First-principles data

Task: estimate the hybrid DFT (HSE06) result for Na5Y4Si4O16F (I-4).
Answer: calculated smallest direct band-gap energy Eg,dir 6.73 eV and calculated Eg (with SOC) 6.69 eV